Compound; Symmetry; Case; Functional; Remark; Result
C2H7ClN4O4S; P-1, triclinic; -; r2SCAN+rVV10; -; theoretical minimum direct band gap 3.58 eV
intermetallic Ir2RhAl3; Cmmm, orthorhombic; +1% biaxial strain in the (001) plane; SCAN+rVV10; -; "DOS near EF (about ±0.2 eV) 0.318 states/eV per atom; strain energy 3.567 meV per atom; ⟨σ∥⟩ (tension positive) 4.326 GPa"
intermetallic MnRh4CuIn2; P4/mmm, tetragonal; -; DFT (r2SCAN); -; "elastic constant C11 294 GPa; elastic constant C12 89.1 GPa; elastic constant C13 157 GPa; elastic constant C33 227 GPa; elastic constant C44 103 GPa; elastic constant C66 35.5 GPa"
BBi2Zr6; P-62m, hexagonal; -; DFT (r2SCAN); metallic, and in good metals electrons carry most of the heat; "ratio of bulk to shear moduli (K/G) 1.77; longitudinal sound velocity 4.88 km s⁻¹; transverse sound velocity 2.77 km s⁻¹; Debye sound velocity vD 3.08 km s⁻¹; Debye temperature (ΘD) 330 K; minimum lattice contribution to the thermal conductivity 0.75 W/m·K"
AlBiSe; Cmc21; -; hybrid DFT (HSE06); doubtful: it includes the strain energy of another functional's geometry; formation energy from the elements -0.49 eV/atom
Hf10Ga6N; P-31m; -; DFT (r2SCAN); -; "absolute value of eQV_zz/h at the nitrogen nucleus 0.101 MHz; highest N NQR frequency 0.076 MHz"
Er2O9Se3 (010) surface; P-1, triclinic; -; DFT (r2SCAN); -; surface energy 0.41 J/m^2
lanthanum manganese oxide La2MnO4; I4/mmm, tetragonal; (101) slab; DFT (r2SCAN); -; surface energy 0.62 J/m^2
intermetallic FeNi3; Pmmm, orthorhombic; -; DFT (r2SCAN); -; "Fe 3d contribution to N(EF) in states per eV per Fe atom 0.46; Ni 3d contribution to N(EF) in states per eV per Ni atom 0.71"
sodium neptunium titanium sulfide Na4Np3TiS8; R-3m, rhombohedral; -; DFT (r2SCAN); -; V/N 22.7 Å3/atom
Ni3Sb; Pm-3m; -; DFT (r2SCAN); -; "Vzz(Ni) -5.64 ×10²¹ V/m²; EFG asymmetry parameter η at the Ni site 0.00; absolute value of eQV_zz/h at the nickel nucleus 22.1 MHz; highest Ni NQR frequency 11.1 MHz; Vzz(Sb) 0.00 ×10²¹ V/m²"
1L-SnS/1L-PtSe2; -; -; r2SCAN+rVV10; -; "interlayer adhesion energy 19.6 meV Å⁻²; d_int 3.27 Å; potential step due to the interface dipole -0.259 eV"
nickel iridium boride NiIrB; Fdd2, orthorhombic; -; DFT (r2SCAN); -; K0 235 GPa
intermetallic Ca2MnNi2; C2/m, monoclinic; -; DFT (r2SCAN); -; net magnetization 0.00 μB/atom
zirconium manganese phosphide ZrMn2P2; I4/mmm, tetragonal; (100) slab, 3.8 Å film; DFT (r2SCAN); -; net magnetization 0.39 μB/atom
lithium gallium sulfide Li5GaS4; P21/m, monoclinic; n-type carriers; HSE06 + spin-orbit coupling; -; "thermoelectric power at 600 K and a carrier density of 1e+18 cm⁻³ -520 uV/K; thermoelectric power at 600 K and a carrier density of 1e+19 cm⁻³ -325 uV/K; thermoelectric power at 600 K and a carrier density of 1e+20 cm⁻³ -153 uV/K; thermoelectric power at 600 K and a carrier density of 1e+21 cm⁻³ -67 uV/K"
Sr2Pt3AgGe4; P-4m2; -; DFT (r2SCAN); -; "450 nm reflectance 46 %; 550 nm reflectance 59 %; 633 nm reflectance 66 %; 650 nm reflectance 67 %"
C12H10Co2O11S2; C2/c; -; r2SCAN+rVV10 shifted to the HSE06 gap; -; "refractive index nb at 589 nm 1.66; refractive index at 589 nm at 5° to the c axis 1.85; n (λ = 589 nm, E nearly ⊥ bc) 2.03"
SSeTlY; P63mc, hexagonal; -; r2SCAN+rVV10; -; V/N 27.1 Å3/atom
ZnGa2O4(100)/orthorhombic SrZrO3(010) junction; -; -; r2SCAN+rVV10; -; "interface separation energy 2.01 J/m^2; minimum atom–atom distance between film and substrate 1.89 Å; interface dipole potential step ΔV 1.11 eV"
CaINSr; R-3m, rhombohedral; -; DFT-PBEsol; -; "arithmetic mean of the Voigt and Reuss shear moduli 30.78 GPa; VRH-averaged elastic modulus E 76.83 GPa; single-crystal elastic constant C11 99.91 GPa; single-crystal elastic constant C12 34.29 GPa; single-crystal elastic constant C13 24.63 GPa"
wurtzite LiBr; P63mc; (10-10) surface; r2SCAN+rVV10; -; E_vac − E_VBM 7.36 eV
intermetallic Mg3NiRu2Sn3; P-62m, hexagonal; tin-119 Mössbauer spectra; DFT (r2SCAN); -; "Sn isomer shift δ (vs. CaSnO3 or SnO2) 1.61 mm/s; electric quadrupole splitting at the tin nucleus -0.92 mm/s; Vzz(Sn) 11.1 ×10²¹ V/m²; EFG asymmetry parameter η at the Sn site 0.02"
intermetallic ZrTaAl6; P4/mmm, tetragonal; -; DFT (r2SCAN); -; D(EF) 0.20 per eV per atom